Simulation summary

Calculations on ZnSbI (Cmcm) with r2SCAN+rVV10 shifted to the HSE06 gap yield a static index of refraction (electronic only) of 2.67, an ε_∞ of 7.10, a n(589 nm) of 3.02, a long-wavelength birefringence of 0.105, a birefringence at a wavelength of 589 nm of 0.227 and a direct optical absorption onset E_onset at 1 μm⁻¹ of 2.20 eV.
Calculations on CsCu3TiS4 (P21/m) with r2SCAN meta-GGA yield an E_f of -1.00 eV atom⁻¹.
With r2SCAN+U, we obtain for MgCoP4O12 (C2/c) an rms vibrational amplitude of Mg in the a direction at 298 K of 0.082 Å, a r.m.s. amplitude of vibration of magnesium parallel to the b axis at 298 K of 0.076 Å, a Mg c-axis RMS displacement at 298 K of 0.083 Å, an rms vibrational amplitude of Co in the a direction at 298 K of 0.077 Å, a r.m.s. amplitude of vibration of cobalt parallel to the b axis at 298 K of 0.078 Å and a Co c-axis RMS displacement at 298 K of 0.073 Å.
Calculations on perovskite calcium manganite (Pnma) with r2SCAN+U yield a phonon mean free path at 50% cumulative lattice thermal conductivity at 300 K (BTE, r2SCAN+U) of 40.5 nm, a Γ_4ph/Γ_total of heat-carrying phonons at 300 K (r2SCAN+U, BTE) of 7.0 % and a gain in phonon thermal conductivity at 300 K with a single isotope per element (r2SCAN with a Hubbard U) of 0.61 %.
With r2SCAN, Reuss's bound at 300 K, we obtain for Y3InN2 (P63/mmc) a Reuss bulk modulus K_R at 300 K (r2SCAN) of 102.9 GPa.
With r2SCAN meta-GGA, we obtain for Sr12Pd6Bi (Im-3) a total spin moment (SOC included) of 1.33 μB per formula unit.
With r2SCAN meta-GGA, we obtain for BaCaGaF7 (P2/c) (absolute temperature 300 K) a frequency below which phonons contribute 50% of κ_L of 44 cm-1 and a frequency below which phonons contribute 90% of κ_L of 170 cm-1.
With HSE06 hybrid DFT, we obtain for rutile niobium dioxide (with the lattice vectors of MoO2) a minimum optical phonon frequency ω_min at the Γ point (imaginary modes negative) of 124.1 cm-1.
Calculations on p-type carriers in chalcopyrite InGaP2 with HSE06 + spin-orbit coupling yield a Seebeck coefficient (1e+18 cm⁻³ doping, 600 K) of 618 μV K⁻¹, a Seebeck coefficient (1e+19 cm⁻³ doping, 600 K) of 421 μV K⁻¹, a Seebeck coefficient (1e+20 cm⁻³ doping, 600 K) of 234 μV K⁻¹ and a Seebeck coefficient (1e+21 cm⁻³ doping, 600 K) of 85 μV K⁻¹.
Calculations on the (100) surface of Ca2ScRh4As3 (P-4m2) (ending in CaRh2As2 over CaScRh2As and, on the other side, ending in CaScRh2As over CaRh2As2) with r2SCAN meta-GGA yield a surface energy averaged over both terminations of 1.20 J/m2 and an average of the principal surface stresses (mean of both faces, tension positive) of 0.3 N/m.
Calculations on Sr2RhPtIn4 (Amm2) with r2SCAN meta-GGA yield a stiffness matrix element C44 of 27.3 GPa, a stiffness matrix element C55 of 29.1 GPa and a stiffness matrix element C66 of 53.8 GPa.
With r2SCAN meta-GGA, we obtain for Y2O2S (yttrium oxysulfide) (I4/mmm) a volume per atom of 16.8 A^3/atom.
Calculations on the (001) surface plane of perovskite lanthanum indate (2 O termination above O) with r2SCAN meta-GGA yield an empty surface state depth below E_C of 0.69 eV and an isotropic surface stress f (tensile positive) of 1.7 N/m.
With r2SCAN meta-GGA, we obtain for YFe2P2 (I4/mmm) a bulk resistivity times mean free path along the axis where the product is largest of 28.3 ×10⁻¹⁶ Ω m².
Calculations on Bi3InS6 (R3m) with r2SCAN+rVV10 yield an electron occupation of the 6s subshell per bismuth atom of 2.0, a Bi 6s-band center vs. VBM (occupied states) of -10.11 eV, an electron occupation of the 6p subshell per bismuth atom of 2.2, an electron occupation of the 5s subshell per indium atom of 1.0, an In 5s-band center vs. VBM (occupied states) of -5.93 eV and an electron occupation of the 5p subshell per indium atom of 1.5.
With r2SCAN+U, we obtain for NiScTeO6 (P42nm) an average electron effective mass of 27.00 mₑ.
With r2SCAN+rVV10, we obtain for an I4/mmm MoSi2 (110)/P21/m In6S7 (001) stack a smallest cross-interface atomic separation of 2.31 Å and an interface dipole potential of -0.637 eV.
Calculations on melt-quenched amorphous Al–Si–O–N (33 at.% Al, 10.4 at.% Si, 29.5 at.% O and 27.2 at.% N) with r2SCAN+rVV10 (remark: a learned potential made the glass; this method failed its lab check; its conductivities tend to be low) yield an AF thermal conductivity at 100 K of 0.540 W/(m·K), an AF thermal conductivity at 150 K of 0.869 W/(m·K), an AF thermal conductivity at 200 K of 1.12 W/(m·K), an AF thermal conductivity at 250 K of 1.31 W/(m·K), an AF thermal conductivity at 400 K of 1.62 W/(m·K) and an AF thermal conductivity at 500 K of 1.72 W/(m·K).
With r2SCAN+rVV10, we obtain for Na2YGaI6 (R3) a principal EFG component V_zz at the Y site of -0.163 ×10²¹ V/m², a η of the EFG at Y of 0.00, a principal EFG component V_zz at the Ga site of 0.137 ×10²¹ V/m², a η of the EFG at Ga of 0.00, an absolute value of the nuclear quadrupole coupling constant of gallium of 0.567 MHz and a maximum gallium nuclear quadrupole resonance (NQR) frequency of 0.283 MHz.
With DFT-LDA, we obtain for the (110) surface plane of Ba2Cd (I4/mmm) (17.8 Å thick film) a mean density of states in a window of roughly ±0.2 eV centred on E_F of 1.152 states/eV per atom.
With r2SCAN meta-GGA, we obtain for Rb4SrF6 (R-3c) a mean Rb Bader volume of 26.4 Å3, a mean Sr Bader volume of 15.8 Å3 and a mean F Bader volume of 18.1 Å3.
Calculations on AcRh3Sn2 (P6/mmm) with r2SCAN meta-GGA yield an interband contribution to ε_2 at 0.5 eV of 56, an interband contribution to ε_2 at 0.75 eV of 35, an interband contribution to ε_2 at 1 eV of 28, an interband contribution to ε_2 at 1.25 eV of 21, an interband contribution to ε_2 at 1.5 eV of 20 and an interband contribution to ε_2 at 2 eV of 17.
With r2SCAN meta-GGA, we obtain for KLiWO4 (Cc) a volume per atom of 17.0 A^3/atom.
With r2SCAN+U, we obtain for Fe2Cr3O12 (P-1) a m_e* (DOS) of 13 mₑ, an electron effective density of states (Nc) at 300 K of 1.2e+21 per cm³, an energy separation to the next conduction band of the same spin of 0.01 eV, a hole effective mass of 14 mₑ, a density of states effective mass of holes of 10 mₑ and an effective valence band density of states (300 K) of 8.3e+20 per cm³.
With r2SCAN meta-GGA, we obtain for LaSn (Cmcm) a pressure coefficient dω/dp of the highest optical phonon of 5.0 cm-1/GPa, a Grueneisen coefficient of the highest-lying vibrational mode of 2.10, a minimum mode Grüneisen parameter for frequencies at or above 50 cm-1 of 1.2 and a bulk modulus of elasticity of 59 GPa.
With HSE06 hybrid DFT, we obtain for Cs2Cu3CoF10 (P-1) a calculated E_g of 3.21 eV.
Calculations on Ca2AgIn5 (Cmcm) with r2SCAN meta-GGA yield a CIE L* of 84, a CIELAB a* of 1, a CIELAB b* of -2 and a C* (CIELAB color) of 2.
With r2SCAN+rVV10 and r2SCAN, we obtain for YInSe3 (R3m) a dimensionless Fröhlich coupling strength for electrons of 0.661, an E_b (electron polaron) of 16 meV, an electron-polaron mass m_pol of 0.22 mₑ, a Fröhlich α (holes) of 1.40, an E_bind of the hole polaron of 34 meV and an effective mass of the hole polaron of 1.4 mₑ.
With rigid-ion Morse (force field), we obtain for zinc silicate-III (Pnma) (+3% [001]/[010] shear strain) (remark: without LO-TO splitting) an ω_max(Γ) of 919 cm-1.
With rev-vdW-DF2, we obtain for Ba2LaTaO6 (C2/m) (under 2.5 GPa) a calculated direct band gap of 3.807 eV.
Calculations on GaPTeS3 (P1) with r2SCAN+rVV10 shifted to the HSE06 gap yield a RI at 589 nm (7° from the c axis) of 2.62, a n(589 nm) at 41° from the b axis of 2.74 and a refractive index for 589 nm light polarised at an angle of 49° to the a-axis of 2.85.
With DFT-LDA, we obtain for VNbC2 (I41/amd) a mean density of states in a window of roughly ±0.2 eV centred on E_F of 0.526 states/eV per atom.